First-principles data

1. rhombohedral Zn2GeO4: r2SCAN stiffness coefficient c15 -0.3 GPa